PdGeS₃ [C2/m], neutral V(Pd) defect, in the palladium-rich limit
functional: r2SCAN+rVV10
change of net moment: 0.0 μB